Computed values

| crystal | symmetry | system | functional | result |
|---|---|---|---|---|
| ScNbSnC | P63mc | - | r²SCAN | ρλ along the worst axis 25.8 ×10⁻¹⁶ Ω m² |
| MoO2F2 | Cmcm | at 300 K | r2SCAN+rVV10 | lattice thermal conductivity (kL) 4.6 W/m·K; kL (no isotope scattering) 4.6 W/m·K; lattice thermal conductivity at a grain size of 100 nm 4.0 W/m·K; phononic thermal diffusivity 1.9 mm²/s; heat capacity at constant volume (Cv) 2.45 MJ/(m³ K); anharmonic phonon line width in % of frequency (heat-capacity-weighted average) 2.5 |
| CsKNa2Hg4P4 | I4mm | - | PBEsol | E_f -0.1 eV per atom |
| InVBr2F | P4/mmm | - | r2SCAN+U | Néel temperature TN 83 K; T_ord (mean field) 119 K; paramagnetic Curie temperature θp -121 K; magnon band width 21 meV; maximum magnon velocity 8.9 km s⁻¹ |
| CuMgInTe3 | Cm | - | r2SCAN+rVV10 and r2SCAN | Fröhlich α (electrons) 0.212; electron polaron stabilization energy 5.0 meV; electron-polaron mass m_pol 0.12 m0; Fröhlich coupling constant α for holes 0.444; hole polaron binding energy 11 meV; effective LO phonon energy ħω_LO 24 meV |
| uranyl divanadate | P21/c | - | r2SCAN shifted to the HSE06 gap | refractive index (589 nm, 4° from c) 1.91; nb(589 nm) 2.02; principal refractive index at 589 nm (axis close to the bc-plane normal) 2.03 |
| TmOsB4(010) surface | Pbam | terminated by 2 B over Tm | r²SCAN | workfunction 4.5 eV |
| Fe3Ir | Immm | - | r²SCAN | shear modulus 100 GPa; tensile modulus 260 GPa; transverse contraction ratio 0.30; density ρ 11.8 g/cm^3; bulk modulus (K) 213 GPa; universal elastic anisotropy index 0.60 |